According to DFT (LDA), tetragonal ZrRh2Cu (P4/mmm, #123) has a unit cell volume of 56.74 Å³ and a number of formula units Z of 1.
According to DFT-HSE06, tetragonal Sr5Cd (P4/mmm, #123) has a unit cell volume of 294.1 Å³, a number of formula units Z of 1 and a volume per atom of 49.01 Å³.
At the DFT-r2SCAN level, monoclinic ordered Cs0.75Rb0.25Sn (Cc, #9) shows a unit cell volume (32 atoms) of 1543 Å³.
At the DFT-PBE level, C14 Laves phase TiFe2 (P6_3/mmc, #194) shows a unit cell volume of 154.1 Å³ and a number of formula units Z of 4.